Formula & Space group & Method & Result \\
\hline
rhombohedral Mg$_{2}$TiSnO$_{6}$ & R3 & LDA+U & volume of the conventional unit cell (hexagonal axes) 320.9 Å³; number of atoms in the cell 30 \\
L10 CoPd & - & DFT (PBEsol) & volume of the conventional unit cell (Z = 1) 25.41 Å³ \\
trigonal Ce$_{6}$UO$_{15}$ & P3m1 & DFT (r2SCAN) & volume of the conventional unit cell (Z = 1) 297.4 Å³ \\
KAl6 & Pm-3m & DFT (r2SCAN) & volume of the conventional unit cell (7 atoms) 242.4 Å³ \\
tetragonal CaAg$_{2}$Ge$_{2}$ & I4/mmm & DFT (r2SCAN) & volume of the conventional unit cell (Z = 2) 203.5 Å³ \\
L12 YAl3 & Pm-3m & DFT (r2SCAN) & volume of the conventional unit cell 76.30 Å³; number of formula units Z 1 \\
Ba2AlCrTe5 & Cmc21 & r2SCAN+rVV10 & volume of the conventional unit cell 1201 Å³; number of atoms in the cell 36 \\
tetragonal ScIr$_{4}$Al$_{3}$ & P4/mmm & DFT (r2SCAN) & volume of the conventional unit cell 113.2 Å³; number of formula units Z 1; volume per atom 14.15 Å³ \\
CeAuGe & P63mc & DFT (PBEsol) & volume of the conventional unit cell 130.5 Å³; number of atoms in the cell 6 \\
tetragonal Hg$_{6}$SeTe$_{5}$ & P-4m2 & DFT (r2SCAN) & volume of the conventional unit cell (12 atoms) 414.1 Å³ \\
trigonal Eu$_{2}$O$_{2}$Se & P-3m1 & PET-OMat-S (machine-learned potential) & volume of the conventional unit cell (5 atoms) 96.49 Å³ \\
Ba2LuBiO6 & R-3 & DFT (PBEsol) & volume of the conventional unit cell (hexagonal axes, Z = 3) 458.6 Å³ \\
trigonal Zn$_{6}$SSe$_{5}$ & P3m1 & PET-OMat-S (machine-learned potential) & volume of the conventional unit cell 276.7 Å³; number of atoms in the cell 12; volume per atom 23.06 Å³ \\
monoclinic Sr$_{2}$Pb$_{2}$S$_{2}$TeSe & Pm & MACE-MPA-0 (machine-learned potential) & volume of the conventional unit cell 245.9 Å³; number of formula units Z 1 \\
hexagonal Sc$_{2}$SbTe & P6$_{3}$/mmc & DFT (PBEsol) & volume of the conventional unit cell 196.2 Å³; number of formula units Z 2 \\
Fe5Ni4Cu & P-1 & DFT (r2SCAN) & volume of the conventional unit cell 113.4 Å³; number of atoms in the cell 10; volume per atom 11.34 Å³ \\
trigonal AlPbSb & P-3m1 & DFT (r2SCAN) & volume of the conventional unit cell 203.2 Å³; number of formula units Z 2 \\
cubic potassium iodide & Fm-3m & LAK & volume of the conventional unit cell (Z = 4) 351.1 Å³; volume per atom 43.89 Å³ \\
wurtzite zinc sulfide & P6$_{3}$mc & DFT (LDA) & volume of the conventional unit cell (Z = 2) 73.86 Å³ \\
CuPt-ordered AlGaAs$_{2}$ & R3m & SevenNet-0+D3(BJ) (machine-learned potential) & volume of the conventional unit cell (hexagonal axes) 273.9 Å³; number of atoms in the cell 12 \\
monoclinic CuZnGaSe$_{3}$ & Cc & DFT (r2SCAN) & volume of the conventional unit cell (24 atoms) 532.1 Å³; volume per atom 22.17 Å³ \\
rhombohedral tin ditelluride & R-3m & DFT (LDA) & volume of the conventional unit cell (hexagonal axes) 546.9 Å³; number of atoms in the cell 18 \\
A15 Cr$_{3}$Ir & - & DFT (r2SCAN) & volume of the conventional unit cell (Z = 2) 104.8 Å³ \\
monoclinic Y$_{2}$Sc$_{3}$AlN$_{6}$ & C2/m & DFT (LDA) & volume of the conventional unit cell 276.1 Å³; number of formula units Z 2; volume per atom 11.50 Å³ \\
orthorhombic LaMgAlTe$_{4}$ & I222 & DFT (r2SCAN) & volume of the conventional unit cell 454.2 Å³; number of atoms in the cell 14; volume per atom 32.44 Å³ \\
rhombohedral Al$_{4}$PAs$_{3}$ & R3m & DFT (r2SCAN) & volume of the conventional unit cell (hexagonal axes) 533.9 Å³; number of formula units Z 3; volume per atom 22.25 Å³ \\
hexagonal Co$_{2}$Pt$_{7}$ & P6$_{3}$/mcm & DFT (r2SCAN) & volume of the conventional unit cell (18 atoms) 262.8 Å³; volume per atom 14.60 Å³ \\
Ba2ZnH6 & P-3m1 & PBEsol+D3(BJ) & volume of the conventional unit cell (Z = 1) 109.9 Å³; volume per atom 12.21 Å³ \\
HgAl2Te4 & I-4 & DFT (PBE) & volume of the conventional unit cell (Z = 2) 471.5 Å³ \\
hexagonal SrPdP & P-6m2 & LAK & volume of the conventional unit cell (Z = 1) 68.68 Å³ \\
monoclinic TiVS$_{3}$ & P2$_{1}$/m & DFT (r2SCAN) & volume of the conventional unit cell (Z = 2) 175.7 Å³ \\
monoclinic Lu$_{3}$BiMo$_{2}$O$_{12}$ & P2$_{1}$/c & r2SCAN+U & volume of the conventional unit cell 888.5 Å³; number of formula units Z 4 \\